Calculated properties

crystal  symmetry  method  remark  result
Ru3P2  P-3m1  MS-PBEl  doubtful: it includes the strain energy of another functional's geometry  energy of formation -0.44 eV/atom
C10H9BrO2  P-1  r2SCAN+rVV10 shifted to the HSE06 gap  -  refractive index at 589 nm (at 27° from b) 1.57; refractive index at 589 nm (at 28° from a) 1.98; refractive index at 589 nm (at 41° from c) 2.55